Calculated properties

| formula | symmetry | theory | result |
|---|---|---|---|
| copper nickel oxide CuNi$_{4}$O$_{5}$ | P$\bar{1}$ | r2SCAN+U | total magnetic moment per formula unit 0.00 μB |
| sodium iron silicide Na$_{2}$Fe$_{3}$Si$_{3}$ | P2$_{1}$/m | r²SCAN | magnetic moment 0.00 μB/formula unit |
| CsAg$_{2}$PaTe$_{2}$S$_{2}$ | C2/m | r²SCAN | magnetic moment 0.00 μB per formula unit |
| Sr$_{4}$Ca$_{3}$HgCo$_{4}$(PO$_{4}$)$_{8}$ | P1 | r2SCAN+U | total magnetization 0.00 μB per formula unit |
| Y$_{4}$SbTe$_{3}$ | Cmmm | r²SCAN | total spin moment 0.00 μB/formula unit |
| Y$_{6}$Cu$_{3}$Si$_{7}$Br$_{2}$ | P3m1 | PBE | total spin moment per formula unit 0.00 μB |
| titanium germanide TiGe | I4$_{1}$/amd | r²SCAN | total spin moment per formula unit 0.00 μB |
| Fe7Al2 | P-3m1 | rev-vdW-DF2 | total magnetic moment per formula unit 14.92 μB |